Calculated properties

formula	symmetry	method	result
(01$\bar{1}$5)-oriented rhombohedral Li$_{6}$LaAs$_{3}$ surface	R3m	DFT-r2SCAN	surface energy 0.70 J/m²
orthorhombic Ta$_{5}$Nb$_{4}$	Fmmm	DFT-r2SCAN	computed band gap with spin-orbit coupling 0.00 eV